Simulation summary

| compound | space group | system | theory | remark | result |
|---|---|---|---|---|---|
| Al2Sc6Ba7O19 | No. 194 | - | r2SCAN | has imaginary modes; without LO-TO splitting | highest zone-center phonon 1012 cm⁻¹ |
| olivine-type lithium magnesium phosphate | - | electrons | HSE06+SOC | - | highest power factor over relaxation time (300 K) 3.0 ×10¹⁰ W/(m K² s); highest power factor over relaxation time (600 K) 8.2 ×10¹⁰ W/(m K² s); highest power factor over relaxation time (900 K) 15 ×10¹⁰ W/(m K² s) |
| SnCuF6 | No. 2 | - | HSE06 | - | computed band gap 4.6 eV |
| δ-yttrium sesquisulfide | - | (001) surface plane, terminated by YS over S, from the bulk band edges | r2SCAN | - | surface ionization energy 5.4 eV |